Computed values

Crystal	Space group	Functional	Formation energy [eV per atom]
monoclinic Ba1 F7 Zn2	P2$_1$/c	r2SCAN meta-GGA	-2.85